Calculated properties

- MgHgZn2O4 in I-42m, #121: DFT (r2SCAN) cell volume (16 atoms) 208.8 Å³
- Al4AsS3 in I4/mmm, #139: hybrid DFT (HSE06) cell volume 275.2 Å³, number of atoms in the cell 16
- Ba2P2Se6 in P21/c: DFT (r2SCAN) cell volume 592.8 Å³, number of atoms in the cell 20
- CaPdAs in P-6m2, #187: DFT (r2SCAN) cell volume (Z = 1) 63.98 Å³, volume per atom 21.33 Å³
- Ag2GeS3 in Cmc21, #36: DFT (r2SCAN) cell volume (24 atoms) 536.8 Å³, volume per atom 22.36 Å³
- ScRhGa in P-6m2, #187: PET-MAD-S 1.6 (machine-learned potential) cell volume 49.98 Å³, number of formula units Z 1
- Mg2CdZn2Te5 in C2, #5: r2SCAN+rVV10 cell volume (20 atoms) 628.2 Å³
- Sr2ZrSnO6 in P4/mmm, #123: DFT (PBE) cell volume 142.1 Å³, number of formula units Z 1
- L12 MgAg3 in Pm-3m, #221: TPSS cell volume 69.72 Å³, number of atoms in the cell 4, volume per atom 17.43 Å³
- In8Bi7P in Imm2, #44: DFT (r2SCAN) cell volume (32 atoms) 1242 Å³
- YAuGa in C2/m, #12: DFT (r2SCAN) cell volume (Z = 4) 247.6 Å³
- RhCu2 in I4/mmm, #139: r2SCAN+rVV10 cell volume (6 atoms) 73.10 Å³